DFT results

Crystal; Method; Remark; Hole barrier from the film into the substrate [eV]; Electron barrier from the substrate into the film [eV]
AlN(11-20) on a monoclinic BiVO₄(010) substrate; r2SCAN+rVV10 with HSE06 band edges; -; 0.218; 2.72
ZnSnAs₂(110) on a BiSe₂(100) substrate; r2SCAN+rVV10 with HSE06 band edges; -; 0.166; -0.135
P-3m1 Pr2O3(0001) on F-43m ZnSe(111)A; r2SCAN+rVV10 with HSE06 band edges; 4f levels left out; -1.67; 1.18
Nd₂O₂Te(101) on a Cu₂MgSiSe₄(010) substrate; r2SCAN+rVV10 with HSE06 band edges; 4f levels left out; 1.69; 1.74